We ran DFT (r2SCAN) on B2 LuZn in #221 and found that its density of states within about 0.2 eV of the Fermi energy is 0.653 states/eV per atom and its average band velocity magnitude at E_F is 5.246 10⁵ m/s. We ran r2SCAN+U on F₈K₂Np in #139 and found that its distance between the nearest neptunium and fluorine atoms is 2.12 Å and its distance between the nearest potassium and fluorine atoms is 2.71 Å. When Fe₅PbY₁₂ in #71 (double counting: fixed, bands: r2scan, kelvin: 600) is calculated with r2SCAN+DMFT at 600 K with a fixed double counting, paramagnetic, the computed paramagnetic-phase band gap from dynamical mean-field theory is 0.0 eV, the DMFT mass enhancement is 1.29, the DMFT electronic specific heat coefficient per formula unit is 67.3 mJ/(mol K²), the largest persistent on-site moment along one axis in the paramagnetic DMFT solution is 0.45 Bohr magnetons and the largest equal-time local moment ⟨m_z²⟩^(1/2) from dynamical mean-field theory (DMFT) is 1.76 Bohr magnetons. We ran DFT (r2SCAN) on CaCu3Ir4O12 in Im-3 and found that its shear modulus μ is 77 GPa and its Young's modulus is 209 GPa. We ran DFT (r2SCAN) on Cr₃Cu₃Te₈ in #166 and found that its shear modulus μ is 20 GPa and its Young's modulus is 54 GPa. When C₃Ga₃Hf₂Mn₄ in #15 is calculated with DFT (r2SCAN), the formation energy per atom is -0.40 eV atom⁻¹. When zinc-blende SZn is calculated with PBE0 (remark: of the electrons alone, at long wavelengths), the refractive index n is 2.26 and the Δn is 0.000. In the lab, it shows a refractive index of 2.36 (cubic, polycrystal, at 600 nm, CVD, hot isostatically pressed, multispectral grade). In the lab, SZn (wurtzite, P63mc) shows a size of the birefringence of 0.02. We ran hybrid DFT (HSE06) on F at the S position (FS) in P₂PtS₆ in #5 (Wyckoff 4c, x = 0.24, y = -0.0, z = 0.76) and found that its trap level E_t − E_v (+1/0) is 0.52 eV, its trap depth E_c − E_t (+1/0) is 1.39 eV, its trap level E_t − E_v (0/-1) is 1.72 eV and its trap depth E_c − E_t (0/-1) is 0.19 eV. We ran DFT (r2SCAN) on BiGd₂N in #129 (remark: the magnetic order is undecided) and found that its magnetic moment per atom is 3.50 μ_B/atom. When Cd₂HfN₄Zr in #10 is calculated with rev-vdW-DF2, the formation energy per atom is -0.92 eV atom⁻¹. We ran DFT (r2SCAN) on C₂PTa₃ in #194 and found that its formation energy per atom is -0.74 eV atom⁻¹. We ran r2SCAN with HSE06 band edges on S at the N position (SN) in Ge₂N₂O in #36 (equilibrated with the crystal's decomposition phases) and found that its defect formation energy of the +1 charge state for E_F at the valence band edge is -0.83 eV and its defect formation energy of the -1 charge state for E_F at the valence band edge is 6.42 eV. We ran G₀W₀@r2SCAN on CsBiGeS4 in P21/c (on the r2SCAN+rVV10 structure) and found that its computed direct gap E_g^dir is 3.19 eV. We ran hybrid DFT (HSE06) on Cd₅OS₄ in #4 and found that its computed direct gap E_g^dir is 1.91 eV and its computed E_g (with SOC) is 1.89 eV. We ran r2SCAN+rVV10 on Ge4Te3Se in P2/c and found that its average Bader charge of Ge is 0.49 e, its average Bader charge of Te is -0.42 e and its average Bader charge of Se is -0.69 e. When mullite-type Bi₂Ga₄O₉ is calculated with MS2, the elastic modulus C33 is 208 GPa, the elastic modulus C44 is 63.7 GPa and the elastic modulus C66 is 70.4 GPa. When GaN covered by Ba₀.₆Ti₀.₄O₁.₄ is calculated with r2SCAN with hybrid band edges (remark: a learned potential made the glass; this method failed a lab check: barrier for electrons), the conduction band offset (insulator relative to the semiconductor) is 1.796 eV. When C₂TiW in #166 is calculated with DFT (r2SCAN) (remark: with spin-orbit coupling), the formation energy with respect to competing phases is 112 meV atom⁻¹. When Li3Sc3USe8 in R-3m is calculated with DFT (r2SCAN), the energy above the hull (EAH) is 29 meV atom⁻¹, the E_coh per atom is 4.58 eV atom⁻¹, the calculated density is 4.97 g/cm^3 and the ΔH_f (incl. SOC) is -1.748 eV atom⁻¹. When CeK₂Pu₂S₆ in #12 is calculated with r2SCAN+rVV10, the magnetic moment per atom is 0.91 μ_B/atom. When CrNa₄O₈Sc₃ in #166 is calculated with r2SCAN + SOC, the μ_orb of Cr (spins ∥ a) is -0.024 Bohr magnetons. We ran r2SCAN + SOC on MgTeO4 in P2/c and found that its spin splitting ΔE_VB is 0.00 meV, its coefficient α of the SOC-induced valence-band spin splitting is 0.00 eV Å, its spin splitting of the conduction band is 0.00 meV and its linear spin-splitting coefficient of the conduction band is 0.00 eV Å. We ran DFT (r2SCAN) on B₂₄Mo₁₀U₅ in #59 and found that its average Bader charge of U is 1.51 e, its average Bader charge of Mo is 0.78 e and its average Bader charge of B is -0.64 e. We ran r2SCAN+rVV10 on Y6As2TeSe3 in C2/m and found that its unscreened Drude plasma energy is 3.49 eV, its lowest bare plasma energy over all polarisations is 2.93 eV, its lowest-energy plasmon is 1.96 eV, its optical transparency window width ΔE above the plasmon is 0.00 eV, its plasmonic figure of merit −ε′/ε″ at 633 nm is 0.04 and its total solar absorptance of an opaque surface is 49 %.